{"formula": "La6Ga11NbO28", "sg": "C2", "xc": "r2SCAN", "unit cell volume [Å³]": 1207, "number of atoms in the cell": 92}
{"formula": "RbHTe", "sg": "P63mc", "xc": "r2SCAN", "cell volume V [Å³]": 225.4, "number of atoms in the cell": 6}
{"formula": "SrLa7", "sg": "Immm", "xc": "r2SCAN", "cell volume V (16 atoms) [Å³]": 651.8}
{"formula": "LiCu3", "sg": "I4/mmm", "xc": "PBEsol", "cell volume V [Å³]": 91.20, "number of atoms in the cell": 8}
{"formula": "ScPdZnAl", "sg": "F-43m", "xc": "PBE", "unit cell volume [Å³]": 261.1, "number of atoms in the cell": 16}
{"formula": "MnPd3O6", "sg": "Cmmm", "xc": "r²SCAN+U", "conventional cell volume (Z = 2) [Å³]": 223.4, "volume per atom [Å³]": 11.17}
{"formula": "WMo", "sg": "Imma", "xc": "PBEsol", "conventional cell volume [Å³]": 124.2, "number of formula units Z": 4, "volume per atom [Å³]": 15.53}
{"formula": "Hf4C3O", "sg": "Cmmm", "xc": "HSE06", "volume of the conventional unit cell [Å³]": 196.8, "number of atoms in the cell": 16}
{"formula": "Ga2AlBAs4", "sg": "Pm", "xc": "PBEsol+D3(BJ)", "cell volume V (8 atoms) [Å³]": 157.4}
{"formula": "Zn2BeO3", "sg": "C2/c", "xc": "r2SCAN", "unit cell volume [Å³]": 252.2, "number of atoms in the cell": 24}
{"formula": "CsTh3Sb4", "sg": "R-3m", "xc": "r2SCAN", "cell volume V (hexagonal axes, 24 atoms) [Å³]": 899.0, "volume per atom [Å³]": 37.46}
{"formula": "TaSi", "sg": "I41md", "xc": "r2SCAN", "unit cell volume [Å³]": 135.4, "number of formula units Z": 4}
{"formula": "NaLaZr2O6", "sg": "I-42m", "xc": "PET-MAD-S 1.6+D3(BJ) (machine-learned potential)", "conventional cell volume [Å³]": 267.9, "number of atoms in the cell": 20}
{"formula": "RbPdCrF6", "sg": "F-43m", "xc": "r²SCAN+U", "cell volume V [Å³]": 549.0, "number of atoms in the cell": 36, "volume per atom [Å³]": 15.25}
{"formula": "RbCd2Zn2Sb3", "sg": "P4mm", "xc": "r²SCAN+rVV10", "cell volume (8 atoms) [Å³]": 228.8}
{"formula": "SmPtSi", "sg": "I41md", "xc": "PBEsol", "unit cell volume (12 atoms) [Å³]": 247.9}
{"formula": "AgP4N7", "sg": "Pmn21", "xc": "r2SCAN", "cell volume V [Å³]": 274.8, "number of formula units Z": 2}
{"formula": "IrNi3Si4", "sg": "Pm", "xc": "GFN1-xTB (tight binding)", "remark": "doubtful: it relaxed to a cell whose proportions differ from the given one's by over 8%", "cell volume (Z = 1) [Å³]": 113.8, "volume per atom [Å³]": 14.23}
{"formula": "NbPtCu4", "sg": "F-43m", "xc": "r²SCAN+SOC", "unit-cell volume (Z = 4) [Å³]": 308.0, "volume per atom [Å³]": 12.83}
{"formula": "LuScMn2Ru2Si4", "sg": "C222", "xc": "PBEsol", "cell volume (20 atoms) [Å³]": 303.2}
{"formula": "Lu2InGaO6", "sg": "P-3m1", "xc": "MACE-MPA-0+D3(BJ) (machine-learned potential)", "unit cell volume [Å³]": 133.8, "number of atoms in the cell": 10}
{"formula": "Sc2Ag3", "sg": "I4/mmm", "xc": "mBEEF", "cell volume V (10 atoms) [Å³]": 193.0}
{"formula": "W3Ta2TiAl2", "sg": "Pm", "xc": "PET-OMat-S (machine-learned potential)", "unit cell volume (8 atoms) [Å³]": 130.9}
{"formula": "ZrMo2C", "sg": "P63/mmc", "xc": "HSE12s+SOC", "conventional cell volume (8 atoms) [Å³]": 117.8}